First-principles data

r²SCAN predicts that substitutional Nb on the Ta site (Nb_Ta) in Ta28.57O71.43 glass (averaged over sites, E_F = E_VBM, chemical potentials from bcc Nb and bcc Ta) (remark: the same calculation in HSE06 failed its lab check; a learned potential made the glass) has a defect formation energy E_f in the +1 charge state of 0.58 eV, a defect formation energy E_f in the 0 charge state of 0.65 eV, a defect formation energy E_f in the -1 charge state of 4.10 eV and a defect formation energy E_f in the -2 charge state of 7.99 eV.
r²SCAN gives substitutional Sb on the Si site (Sb_Si) in Si40N40O20 glass (site-averaged, E_F at the VBM, relative to rhombohedral Sb and Si) (remark: the same calculation in HSE06 failed its lab check in oxides; a learned potential made the glass) a defect formation energy E_f in the +1 charge state of 4.72 eV, a defect formation energy E_f in the 0 charge state of 5.35 eV and a defect formation energy E_f in the -1 charge state of 6.45 eV.
r²SCAN gives substitutional Pb on the Si site (Pb_Si) in Si33.33O66.67 glass (site-mean value, Fermi energy at the valence band edge, chemical potentials set by face-centered cubic lead and by elemental silicon) (remark: the same calculation in HSE06 failed its lab check; a learned potential made the glass) a defect formation energy E_f in the +1 charge state of 8.24 eV, a defect formation energy E_f in the 0 charge state of 7.91 eV, a defect formation energy E_f in the -1 charge state of 11.05 eV and a defect formation energy E_f in the -2 charge state of 15.05 eV.
r²SCAN gives substitutional In on the Ge site (In_Ge) in Ge33.33O66.67 glass (⟨E_f⟩ over sites, E_F − E_VBM = 0 eV, elemental reservoirs: In in its tetragonal structure and Ge) (remark: the same calculation in HSE06 failed its lab check; a learned potential made the glass) a defect formation energy E_f in the 0 charge state of 2.71 eV and a defect formation energy E_f in the -1 charge state of 3.78 eV.
r²SCAN gives substitutional Zr on the W site (Zr_W) in W25O75 glass (average over sites, Fermi level at the valence band maximum, chemical potentials set to ω-phase zirconium and body-centred cubic tungsten) (remark: the same calculation in HSE06 failed its lab check; a learned potential made the glass) a defect formation energy E_f in the 0 charge state of -0.61 eV, a defect formation energy E_f in the -1 charge state of 0.85 eV, a defect formation energy E_f in the -2 charge state of 1.76 eV and a defect formation energy E_f in the -3 charge state of 4.48 eV.
r²SCAN predicts that substitutional Fe on the Si site (Fe_Si) in Si36.36O45.45N18.18 glass (site-averaged value, E_F = E_v, elemental references Fe (bcc, A2) and Si) (remark: the same calculation in HSE06 failed its lab check in oxides; a learned potential made the glass) has a defect formation energy E_f in the +1 charge state of 5.50 eV, a defect formation energy E_f in the 0 charge state of 5.24 eV, a defect formation energy E_f in the -1 charge state of 6.09 eV and a defect formation energy E_f in the -2 charge state of 10.03 eV.